Simulation summary

compound & symmetry & method & result \\
\hline
Pt4LaSi2 & #136 & GGA-PBE & cell volume (Z = 2) 242.8 Å³ \\
CoNa3P2O8 & #15 & PBE+U & cell volume (56 atoms) 651.3 Å³ \\
Sn2Pt2GeTe2 & #216 & r2SCAN+rVV10 & cell volume 1472 Å³; number of formula units Z 8 \\
AuIrTa & #44 & r²SCAN & cell volume 97.23 Å³; number of formula units Z 2; volume per atom 16.21 Å³ \\
Mn7Co & R-3m & SevenNet-0 (machine-learned potential) & cell volume (hexagonal axes) 264.4 Å³; number of formula units Z 3 \\
InPt3Sc2 & #164 & r²SCAN & cell volume (Z = 2) 211.4 Å³ \\
VTaN2 & #44 & GGA-PBEsol & cell volume 76.63 Å³; number of atoms in the cell 8; volume per atom 9.579 Å³ \\
Na2NHSO3 & #56 & r²SCAN & cell volume 784.6 Å³; number of formula units Z 8 \\